First-principles data

With r2SCAN+rVV10, we obtain for non-crystalline Sb32Se68 (remark: a learned potential made the glass) a mean coordination number of 2.46, an average bond length of 2.606 Å and a per-atom formation energy of -0.122 eV per atom. With r2SCAN+rVV10, we obtain for non-crystalline B68H21C11 (mass density 1.583 g cm⁻³) (remark: a learned potential made the glass) a mean coordination number of 5.410, an average bond length of 1.759 Å, a per-atom formation energy of 0.158 eV per atom and a pressure of -3.158 GPa.